Computed values

crystal	space group	case	functional	result
TiIrAu	#12	-	r²SCAN	unscreened Drude ħω_p 3.69 eV; smallest principal Drude plasma energy ħω_p 3.06 eV; ħω of the lowest plasmon 12.57 eV; solar absorptance at zero transmittance 45 %; luminous transmittance of a 10 nm thick film 17 %; energy width ΔE of the hyperbolic window 0.00 eV
Bi8Te3	#166	uniaxial [0001] strain of -2%	GFN1-xTB (tight binding)	energy relative to the unstrained structure 1.373 meV/atom; uniaxial stress (+ tensile, − compressive) -0.668 GPa